First-principles data

DFT-r2SCAN run on SrIrAl2 (R-3m, No. 166) finished: bulk elastic modulus = 76 GPa